First-principles data

r2SCAN meta-GGA gives Ra4PbF10 in R-3m, rhombohedral a cell volume (hexagonal axes) of 936.9 Å³ and a number of atoms in the cell of 45.
r2SCAN meta-GGA predicts that Mg2PdAl3 in R-3m, rhombohedral has a cell volume (hexagonal axes) of 308.7 Å³, a number of formula units Z of 3 and a volume per atom of 17.15 Å³.
HSE06 hybrid DFT gives RaP2O6 in P-31m, trigonal a cell volume (Z = 1) of 108.6 Å³ and a volume per atom of 12.06 Å³.
DFT (PBEsol) predicts that ZnTiN2 in P3m1, trigonal has a cell volume of 41.70 Å³ and a number of atoms in the cell of 4.
OFR2 predicts that Pb2BiNbO6 in C2/m, monoclinic has a cell volume (Z = 2) of 297.0 Å³.
vdW-DF3-opt2 gives BeZn3Se2Te2 in Pmm2, orthorhombic a cell volume of 192.8 Å³ and a number of formula units Z of 1.
r²SCAN+rVV10 predicts that K2Cu3SiF12 in Pn-3m, cubic has a cell volume (36 atoms) of 469.4 Å³.
r²SCAN+rVV10 gives Hf2Zr2S7Se in P3m1, trigonal a cell volume (12 atoms) of 274.4 Å³.